DFT results

We ran r²SCAN on trigonal WHfSi in P3m1 and found that its Debye temperature Θ_D from the average sound velocity is 214.7 K.
We ran PBEsol on trigonal TiSi2C3 in P3m1 and found that its Debye temperature Θ_D from the average sound velocity is 719.6 K.
When Pt (Fm-3m) is measured, the Debye temperature is 230 K (moderate-temperature value). We ran PBEsol on cubic platinum in Fm-3m and found that its Debye temperature Θ_D from the average sound velocity is 240.6 K.
We ran PBEsol on tetragonal Li2HCl in P4/mmm and found that its Debye temperature Θ_D from the average sound velocity is 574.3 K.